DFT results

## monoclinic ScPd2Au8 [C2/m, monoclinic]
r²SCAN results
ħω_p (intraband, unscreened): 4.50 eV
lowest of the three principal unscreened plasma energies: 4.16 eV
localized surface plasmon resonance quality factor −ε1/ε2 at 633 nm: 0.26
absorptance averaged over the solar spectrum in the opaque limit: 37 %
visible light transmittance of a 10 nm film: 23 %
hyperbolic bandwidth: 0.00 eV

## tetragonal BaRh2AsP [I4mm, tetragonal]
r²SCAN results
ħω_p (intraband, unscreened): 4.04 eV
lowest of the three principal unscreened plasma energies: 3.68 eV
ħω of the lowest plasmon: 13.33 eV
absorptance averaged over the solar spectrum in the opaque limit: 53 %
visible light transmittance of a 10 nm film: 39 %
hyperbolic bandwidth: 0.00 eV

## cubic ScVRu2 [Fm-3m, cubic]
r²SCAN results
ħω_p (intraband, unscreened): 3.06 eV
ħω of the lowest plasmon: 10.78 eV
absorptance averaged over the solar spectrum in the opaque limit: 38 %
visible light transmittance of a 10 nm film: 13 %
mean ε2 over 800–2500 nm (interband only, no Drude term): 43

## hexagonal BaPt3Au2 [P6/mmm, hexagonal]
r²SCAN results
ħω_p (intraband, unscreened): 4.02 eV
lowest of the three principal unscreened plasma energies: 3.56 eV
localized surface plasmon resonance quality factor −ε1/ε2 at 633 nm: 0.19
absorptance averaged over the solar spectrum in the opaque limit: 43 %
visible light transmittance of a 10 nm film: 23 %
mean ε2 over 800–2500 nm (interband only, no Drude term): 24

## monoclinic Pt2Ag4Au3 [C2/m, monoclinic]
r²SCAN results
ħω_p (intraband, unscreened): 6.09 eV
lowest of the three principal unscreened plasma energies: 5.66 eV
localized surface plasmon resonance quality factor −ε1/ε2 at 633 nm: 0.64
absorptance averaged over the solar spectrum in the opaque limit: 31 %
visible light transmittance of a 10 nm film: 31 %
hyperbolic bandwidth: 0.00 eV

## orthorhombic Na2CuSe2 [Cmc21, orthorhombic]
r²SCAN results
ħω_p (intraband, unscreened): 2.15 eV
lowest of the three principal unscreened plasma energies: 1.21 eV
ħω of the lowest plasmon: 1.71 eV
optical transparency window width ΔE above the plasmon: 0.12 eV
absorptance averaged over the solar spectrum in the opaque limit: 70 %
visible light transmittance of a 10 nm film: 81 %

## tetragonal Y2NiAuAl6 [P4mm, tetragonal]
r²SCAN results
ħω_p (intraband, unscreened): 4.65 eV
lowest of the three principal unscreened plasma energies: 4.15 eV
ħω of the lowest plasmon: 14.45 eV
localized surface plasmon resonance quality factor −ε1/ε2 at 633 nm: 0.07
absorptance averaged over the solar spectrum in the opaque limit: 40 %
visible light transmittance of a 10 nm film: 20 %

## tetragonal BaPd2SnSb [P4/nmm, tetragonal]
r²SCAN results
ħω_p (intraband, unscreened): 4.62 eV
lowest of the three principal unscreened plasma energies: 3.50 eV
ħω of the lowest plasmon: 11.83 eV
localized surface plasmon resonance quality factor −ε1/ε2 at 633 nm: 0.81
absorptance averaged over the solar spectrum in the opaque limit: 40 %
visible light transmittance of a 10 nm film: 56 %

## skutterudite LaPt4Ge12
r²SCAN results
ħω_p (intraband, unscreened): 3.57 eV
ħω of the lowest plasmon: 17.47 eV
absorptance averaged over the solar spectrum in the opaque limit: 40 %
visible light transmittance of a 10 nm film: 24 %
mean ε2 over 800–2500 nm (interband only, no Drude term): 49

## rhombohedral Mg3Cu8Zn [R3m, rhombohedral]
r²SCAN results
ħω_p (intraband, unscreened): 6.74 eV
lowest of the three principal unscreened plasma energies: 6.63 eV
ħω of the lowest plasmon: 11.16 eV
localized surface plasmon resonance quality factor −ε1/ε2 at 633 nm: 1.3
absorptance averaged over the solar spectrum in the opaque limit: 18 %
visible light transmittance of a 10 nm film: 36 %

## monoclinic BaPtBi [C2/m, monoclinic]
r²SCAN+rVV10 results
ħω_p (intraband, unscreened): 3.17 eV
lowest of the three principal unscreened plasma energies: 0.94 eV
ħω of the lowest plasmon: 10.57 eV
absorptance averaged over the solar spectrum in the opaque limit: 55 %
visible light transmittance of a 10 nm film: 38 %
hyperbolic bandwidth: 0.53 eV

## tetragonal BaInGa [P4/nmm, tetragonal]
r²SCAN results
ħω_p (intraband, unscreened): 2.75 eV
lowest of the three principal unscreened plasma energies: 0.96 eV
ħω of the lowest plasmon: 10.37 eV
localized surface plasmon resonance quality factor −ε1/ε2 at 633 nm: 0.10
absorptance averaged over the solar spectrum in the opaque limit: 42 %
visible light transmittance of a 10 nm film: 17 %